Simulation summary

| compound | space group | case | method | remark | specific surface energy [J/m2] |
|---|---|---|---|---|---|
| SrLa2O4(311) surface | Fd-3m | - | r2SCAN meta-GGA | perhaps lowered by a distortion | 0.91 |
| Ru2NbIn(110) surface | Fm-3m | Ru2NbIn-terminated, with Ru2NbIn beneath | r2SCAN meta-GGA | - | 2.23 |
| Sc2Hf3Ge4(11-3) surface | P2_1/c | - | r2SCAN meta-GGA | - | 1.66 |
| BaTe2F10(40-1) surface | C2/c | terminated by F (out of 3 F), with TeF (out of TeF2), F (out of TeF2), 2 F (out of 3 F) and Ba beneath | r²SCAN+rVV10 | - | 0.30 |
| Nb2Mn3Al(20-23) surface | P6_3/mmc | - | r2SCAN meta-GGA | - | 2.41 |
| Ag2CuInS4 | I-4 | (100) surface, 14.0 Å film | HSE06 hybrid DFT | doubtful: it includes the strain energy of another functional's geometry | 0.11 |
| Ta2N(110) surface | P4_2/mnm | - | r2SCAN meta-GGA | perhaps lowered by a distortion | 2.74 |
| CeHf7O16(100) surface | P1 | - | r2SCAN meta-GGA | - | 1.32 |
| BaO(11-20) surface | P6_3/mmc | BaO-terminated, with BaO beneath | r²SCAN+rVV10 | - | 0.55 |
| CdI2-type VI2(01-13) surface | - | I-terminated, with V beneath | r²SCAN+U+rVV10 | - | 0.30 |
| CaAl3 | P63/mmc | (10-12) surface | r2SCAN meta-GGA | - | 0.87 |
| CuZn2O3 | Imm2 | (010) surface | r2SCAN meta-GGA | - | 0.93 |
| zinc blende BP(111) surface | F-43m | - | r2SCAN meta-GGA | may be polar | 2.73 |
| Ho2Pt6B(10-11) surface | R-3m | - | r2SCAN meta-GGA | - | 1.42 |
| Bi2Ti2O7(331) surface | Fd-3m | - | r2SCAN meta-GGA | - | 0.70 |
| CoNbGe2 | P4/nmm | (101) surface, 13.5 Å film | DFT (PBEsol) | - | 1.91 |